Formula; Space group; System; measured; Functional; Remark; Result
cubic magnesium germanide; -; Mg-site Pm, under the most favorable growth conditions for the defect; -; r²SCAN with HSE06 band edges; -; "formation energy in the +1 charge state with the Fermi level at the valence band maximum 0.80 eV; formation energy in the 0 charge state with the Fermi level at the valence band maximum 1.30 eV"
Nb6GaSn; Pm-3, no. 200; -; -; DFT (r2SCAN); the magnetic order is undecided; "largest atom-resolved magnetic moment 0.15 μB; saturation magnetisation μ_0M_s 0.14 T; modulus of the electron spin polarization P(E_F) 0.00 %; lowest energy among non-FM spin configurations, referenced to FM 4 meV per magnetic atom"
MgSc2GeO6; P-3m1, no. 164; (0001) biaxial strain, ε = +0.8%; -; M05-2X; -; calculated direct gap E_g,dir 3.727 eV
NbMoSi; P-62m, no. 189; -; -; DFT (r2SCAN); -; "real relative permittivity (n² − k²) at 633 nm 17; imaginary part of the dielectric function at 633 nm 33"
Y6PS5; C2/m, no. 12; -; -; DFT (r2SCAN); -; "Im ε_inter at ħω = 3 eV 1.2; Im ε_inter at ħω = 5 eV 4.8"
Ba2TaS2Se2; I4/mmm, no. 139; (100) slab, 9.5 Å thin film; -; HSEsol; doubtful; work function φ 3.17 eV
Co3Mn10N13; R3m, no. 160; -; -; DFT (r2SCAN); -; "modulus of rigidity 102 GPa; tensile modulus 263 GPa"
Sc6Ge5; Ibam; -; -; DFT (r2SCAN); -; "optical reflectivity R at 450 nm 48 %; optical reflectivity R at 550 nm 49 %; optical reflectivity R at 633 nm 52 %; optical reflectivity R at 650 nm 51 %"
crystalline Ti3AlN4 on amorphous Al2O3 with 4.5 O/nm² between them; -; -; -; r²SCAN with HSE06 band edges; "a learned potential made the glass; doubtful"; Φ_Bp 3.21 eV
Nd3Si2O8Cl; C2/c, no. 15; -; -; DFT (r2SCAN); -; "first moment of the normalized neodymium partial phonon density of states 134 cm⁻¹; first moment of the normalized silicon partial phonon density of states 601 cm⁻¹; first moment of the normalized oxygen partial phonon density of states 472 cm⁻¹; first moment of the normalized chlorine partial phonon density of states 164 cm⁻¹"
zincblende silicon carbide; -; temperature: 300; thermal conductivity 4.9 W/(cm K) (β); hybrid DFT (HSE06); -; lattice thermal conductivity along the c axis at room temperature (BTE, HSE06) 529.98 W m-1 K-1
ordered Sc2Se2.5S0.5; C2/m, no. 12; -; -; DFT (r2SCAN); -; bulk modulus K 52 GPa
Sr3Sc(BO3)3; R-3, no. 148; holes; -; r²SCAN+SOC; The holes are so heavy that they may hop rather than move in bands, which the calculation assumes; "Seebeck coefficient at room temperature and a carrier concentration of 1e+18 cm⁻³ 774 uV/K; Seebeck coefficient at room temperature and a carrier concentration of 1e+19 cm⁻³ 575 uV/K; Seebeck coefficient at room temperature and a carrier concentration of 1e+20 cm⁻³ 376 uV/K; Seebeck coefficient at room temperature and a carrier concentration of 1e+21 cm⁻³ 174 uV/K"
Ir2Al9; P21/c, no. 14; -; -; DFT (r2SCAN); -; "plasma frequency 3.05 eV; Fermi-surface rms average of v_F 5.25 ×10⁵ m/s; ρ_0 × λ 30.3 ×10⁻¹⁶ Ω m²; minimum plasma energy ħω_p 2.42 eV; ω_p,max 3.69 eV; best-axis ρλ 22.6 ×10⁻¹⁶ Ω m²"
potassium permanganate; Pnma, no. 62; n-type carriers; -; HSE06+SOC; The electrons are so heavy that they may hop rather than move in bands, which the calculation assumes; "Seebeck coefficient at room temperature and a carrier concentration of 1e+18 cm⁻³ -766 uV/K; Seebeck coefficient at room temperature and a carrier concentration of 1e+19 cm⁻³ -567 uV/K; Seebeck coefficient at room temperature and a carrier concentration of 1e+20 cm⁻³ -370 uV/K; Seebeck coefficient at room temperature and a carrier concentration of 1e+21 cm⁻³ -177 uV/K"
CaCoF4; I4/mcm; -; -; r²SCAN+U shifted to the HSE06 gap; -; "photon energy at which the direct absorption coefficient reaches 1 μm⁻¹ 6.05 eV; calculated blueshift of the absorption onset from the bandgap 0.73 eV; photon energy at which the direct absorption coefficient reaches 10 μm⁻¹ 6.90 eV; direct contribution to the absorption coefficient at 589 nm 0.00 per μm; ideal PCE at 0.5 μm absorber thickness (direct transitions only) 0.0 %"
K2EuSiSe5; P21/c; -; band gap 2.0 eV (monoclinic); r²SCANh; -; calculated bandgap energy 1.48 eV
ZrPtS3Te; P3m1, no. 156; (0001) biaxial strain, ε = -0.5%; -; r²SCAN+D3(BJ); -; calculated bandgap energy 0.24 eV
film of cubic Fe (110) on cubic BaF2 (110); -; -; -; r²SCAN+rVV10; this method failed a lab check: work of separation; W_sep 0.40 J/m^2
FeBAs2O6; C2/c; -; -; r²SCAN+U+rVV10; -; constant-volume specific heat (Cv, 298 K) 0.550 J/g·K
Ba2MgFe2B2P4O18; P1, no. 1; -; -; r²SCAN+U; -; "mean Ba Bader volume 24.7 Å3; mean Mg Bader volume 4.9 Å3; mean Fe Bader volume 11.2 Å3; mean B Bader volume 1.6 Å3; mean P Bader volume 2.9 Å3; mean O Bader volume 16.3 Å3"
MgFeTeO6; P312, no. 149; -; -; r²SCAN+U; -; energy separation to the next valence band of the same spin 0.35 eV
WPt5; Cmmm, no. 65; -; -; DFT (r2SCAN); -; ρλ product along the least favorable axis 16.5 ×10⁻¹⁶ Ω m²
In2MoO6; P42/mnm, no. 136; O-site N, Wyckoff 8j, x = 0.31, y = 0.31, z = 0.35; -; r²SCAN with HSE06 band edges; -; "E_ZPL (hole capture, initial charge -1) 1.33 eV; Franck–Condon relaxation energy on hole trapping by the -1 charge state 0.71 eV; mean energy of the phonons coupled to hole capture by a centre of charge -1 27 meV; Huang–Rhys factor S (lower bound, hole capture, q = -1) 26.4; classical barrier height E_b for nonradiative h⁺ capture at q = -1 0.14 eV; emission peak energy for radiative hole capture in charge state -1 0.62 eV"